Calculated properties

crystal & symmetry & system & theory & remark & result \\
\hline
Cu$_{2}$CdHfSe$_{2}$Te$_{2}$ & Fmm2, orthorhombic & +1% (001) biaxial strain, out-of-plane dimension fixed & r2SCAN & doubtful & mean electronic relative permittivity 8.930; long-wavelength refractive index (mean over directions) 2.988 \\
BaYS$_{2}$F & P4/mmm, tetragonal & - & r2SCAN+SOC & - & valence spin splitting 0.00 meV; valence spin splitting coefficient α 0.00 eV Å; conduction spin splitting 0.00 meV; conduction spin splitting coefficient α 0.00 eV Å \\